We ran r2SCAN+U on Fe9O10 [P-1] and found that its energy above the convex hull is 42 meV per atom and its theoretical density is 5.55 g/cm^3. When Ca3SbAs [Cmce] is calculated with r2SCAN+rVV10, the energy above the convex hull is 94 meV per atom, the cohesive energy Ec is 3.71 eV atom⁻¹, the theoretical density is 3.56 g/cm^3 and the E_form (SOC) is -1.209 eV atom⁻¹.